Formula & Symmetry & Functional & Remark & Energy of mixing from Ba2SnTe3 and Sr2SnTe3 in the C2/c structure [meV/atom] \\
\hline
Ba$_3$SrSn$_2$Te$_6$ & P1 & PET-MAD-S 1.6 (machine-learned potential) & doubtful: the cells may differ in a second way, such as a distortion that only some of them made, so their differences needn't come from the stated change & 3.844 \\